| formula | Sommerfeld coefficient [mJ/(mol K²)], experimental |
|---|---|
| Li2Pd3B (normal state in magnetic field) | 9.48 |
| TiNi2Sn (Fm-3m, Heusler) | 6.88 |
| Ti (α) | 3.36 |
| LaNi2Cu3 (polycrystal, Haucke compound) | 8.58 |
| Ta | 5.86 |
| Os (P63/mmc, hcp) | 2.26 |
| As | 0.2 |
| ThS (fit below 4.2 K, corrected to stoichiometric ThS) | 3.7 |
| UPt3 | 456 |
| LaN (Fm-3m, B1) | 3.5 |
| YFe4P12 (Im-3, filled skutterudite) | 27 |
| PtSc (Pm-3m, CsCl type) | 2.64 |
| URu2Si2 (tetragonal, antiferromagnetic state, near the superconducting transition) | 50 |
| Al | 1.38 |
| Pt (fcc) | 6.49 |
| CoSi (P213, B20) | 1.1 |
| CeCu2Si2 | 600 |
| YBa2Cu3O6.92 (normal-state electronic term, optimally doped, from analysis near Tc) | 18 |
| UGaIr (P-62m, Fe2P type) | 41.1 |
| LaNi12B6 (fit below 4.5 K) | 33.2 |
| W | 1.1 |
| Al (rough value) | 1.26 |
| Ti (P63/mmc, hcp, critically evaluated) | 3.332 |
| Ti (α, hcp) | 3.4 |
| Zr0.5Nb0.5 (bcc) | 8.3 |
| Ti4AlN3 | 8.16 |
| Ti0.5Nb0.5 (normal state) | 10.76 |
| Ti4AlN3 | 8.08 |
| Ag | 0.6 |
| TiH1.75 | 3.79 |
| YbNiSb (low carrier concentration) | 174.9 |
| CeSi1.7 (I41/amd, α-ThSi2 type, low-temperature value, magnetically ordered state) | 78 |